At the r2SCAN level, Sn$_4$HgSeTe$_4$ (#107) shows a calculated density of 6.854 g/cm3, an average distance from each atom to its closest neighbor of 3.032 angstrom, an a-axis lattice constant of 4.378 angstrom, a lattice parameter c of 31.98 angstrom and an average of the 6 shortest interatomic distances from the Sn site of 3.123 angstrom. At the r²SCAN+rVV10 level, tetragonal MnGa (001) grown on cubic ZnSe (100) shows a minimum interfacial distance of 2.46 angstrom.